First-principles data

Rb₂HfO₃ [P2₁, #4]
functional: r²SCAN0
volume of the unit cell: 1033 Å³
number of atoms in the cell: 48

Hf3TaN [Pm-3m]
functional: WC
unit cell volume (5 atoms): 86.13 Å³

MgPd₆Zn₅ [Cmmm, #65]
functional: DFT-PBEsol
unit cell volume: 334.7 Å³
number of formula units Z: 2

Li₆Mg₃CrGe₂O₁₂ [P1, #1]
functional: r²SCAN+U
volume of the unit cell (48 atoms): 521.8 Å³
volume per atom: 10.87 Å³

Cu₂Mn₂AsP [P4mm, #99]
functional: SevenNet-l3i5 (machine-learned potential)
remark: not the ground state
volume of the unit cell: 78.10 Å³
number of atoms in the cell: 6

Ba₂Sr₂Mg₄Si₃Ge [I4mm, #107]
functional: DFT-PBEsol
unit cell volume (24 atoms): 634.0 Å³
volume per atom: 26.42 Å³

Y₃Sb₂Te [P3̄m1, #164]
functional: DFT-PBEsol
conventional cell volume: 171.1 Å³
number of formula units Z: 1

TaAu3 [P4/nmm]
functional: DFT-PBEsol
unit cell volume: 137.7 Å³
number of formula units Z: 2

Mg2HgZnSe4 [I-42m]
functional: r²SCAN+rVV10
cell volume V (16 atoms): 411.7 Å³
volume per atom: 25.73 Å³

alpha-SrSiO₃
functional: revTPSS
cell volume V: 905.4 Å³
number of formula units Z: 12
volume per atom: 15.09 Å³

NaIn2Bi [Cmcm]
functional: r²SCAN+rVV10
volume of the unit cell (16 atoms): 439.0 Å³

CuCd₂GaTe₄ [I4̄2m, #121]
functional: r²SCAN+rVV10
volume of the conventional unit cell: 490.2 Å³
number of formula units Z: 2
volume per atom: 30.64 Å³

RbAgBr₂ [P4/nmm, #129]
functional: mBEEF
unit cell volume: 285.2 Å³
number of atoms in the cell: 8

K4Ca2Cd2BiSb3 [Fmm2]
functional: PET-MAD-S 1.6 (machine-learned potential)
unit cell volume: 1686 Å³
number of atoms in the cell: 48
volume per atom: 35.13 Å³

WOBr₃ [C2/m, #12]
functional: DFT-r2SCAN
volume of the conventional unit cell: 539.4 Å³
number of formula units Z: 4

CaAg₂Te₂ [P3̄m1, #164]
functional: DFT-r2SCAN
unit-cell volume (5 atoms): 138.2 Å³

Mo₂C [P3̄1m, #162]
functional: MACE-MPA-0 (machine-learned potential)
volume of the conventional unit cell: 112.0 Å³
number of atoms in the cell: 9

BaSrLa₂CoTe₂O₁₂ [R3, #146]
functional: DFT-HSE06
conventional cell volume (hexagonal axes): 766.8 Å³
number of formula units Z: 3

InAlSn₄P₂ [P6̄m2, #187]
functional: PET-MAD-S 1.6 (machine-learned potential)
conventional cell volume: 192.7 Å³
number of formula units Z: 1
volume per atom: 24.09 Å³

Tc2FeB2 [P4/mbm]
functional: DFT-r2SCAN
cell volume: 101.2 Å³
number of formula units Z: 2

Ba₂OF₂ [Ibam, #72]
functional: DFT-r2SCAN
volume of the unit cell (20 atoms): 472.2 Å³
volume per atom: 23.61 Å³

Sc5Sn3 [P63/mcm]
functional: DFT-PBEsol
unit cell volume: 362.6 Å³
number of atoms in the cell: 16

bismoclite (BiOCl) [P4/nmm]
functional: DFT-HSE06
cell volume V: 119.2 Å³
number of formula units Z: 2

HfIrCoAl [I4̄m2, #119]
functional: DFT-PBEsol
volume of the conventional unit cell (Z = 2): 116.2 Å³
volume per atom: 14.52 Å³

Rb₂Mg₂AsSb [P4mm, #99]
functional: DFT-r2SCAN
unit cell volume: 188.4 Å³
number of formula units Z: 1

Nb₂CoB₂ [Cmmm, #65]
functional: DFT-r2SCAN
volume of the conventional unit cell: 114.1 Å³
number of atoms in the cell: 10

LiMnAs [P4/nmm]
functional: DFT-r2SCAN
unit cell volume: 108.9 Å³
number of atoms in the cell: 6

BiClF₂ [R3m, #160]
functional: r²SCAN+rVV10
unit cell volume (hexagonal axes, Z = 3): 217.3 Å³

Li₂ThCl₆ [P3̄1m, #162]
functional: DFT-r2SCAN
unit cell volume: 219.0 Å³
number of atoms in the cell: 9

ZnInHfN₃ [R3m, #160]
functional: DFT-r2SCAN
unit cell volume (hexagonal axes, 18 atoms): 221.6 Å³

SrIrNi [Imma, #74]
functional: DFT-HSE06
unit cell volume (Z = 4): 213.4 Å³

SnGe₆Si [P3m1, #156]
functional: HSEsol
unit cell volume: 186.6 Å³
number of formula units Z: 1